First-principles data

MACE-MPA-0 (machine-learned potential) predicts that TiZrO4 (P-4m2, No. 115) has a cell volume of 66.38 Å³ and a number of atoms in the cell of 6.
LDA predicts that TaSi3C4 (P3m1) has a cell volume of 88.79 Å³ and a number of atoms in the cell of 8.
SevenNet-l3i5 (machine-learned potential) predicts that Pb2NbSnO6 (P4/mmm, No. 123) has a cell volume of 140.3 Å³ and a number of formula units Z of 1.
r2SCAN gives Sr3Th3NpN8 (R-3m, No. 166) a cell volume (hexagonal axes, Z = 3) of 836.1 Å³.
SevenNet-0 (machine-learned potential) predicts that Nb2Tl (I4/mmm, No. 139) has a cell volume of 121.8 Å³ and a number of formula units Z of 2.
r2SCAN gives NaSr4Sb3O12 (P21/c) a cell volume (Z = 2) of 534.4 Å³.
PBE+U predicts that CrTaO3F2 (Cmcm, No. 63) has a cell volume of 381.6 Å³ and a number of formula units Z of 4.
r2SCAN predicts that ZnAl4As4Se (R3m, No. 160) has a cell volume (hexagonal axes) of 685.8 Å³ and a number of formula units Z of 3.
PBE predicts that hexagonal close-packed elemental thallium has a cell volume (2 atoms) of 62.18 Å³ and a volume per atom of 31.09 Å³.
PET-OMAD-S (machine-learned potential) predicts that CsRbV2N4 (F-43m, No. 216) has a cell volume of 561.8 Å³ and a number of formula units Z of 4.
PBE gives MgZnSnO4 (Pmma, No. 51) a cell volume (14 atoms) of 168.5 Å³.
r2SCAN gives SrLa3MgAlO8 (Amm2, No. 38) a cell volume (28 atoms) of 368.2 Å³ and a volume per atom of 13.15 Å³.